Simulation summary

1. TiAl3Mg2S8 (space group R-3m): HSE06 calculated bandgap energy 2.11 eV
2. Ga4PbCaO8 (space group Imm2): HSE06 calculated bandgap energy 4.80 eV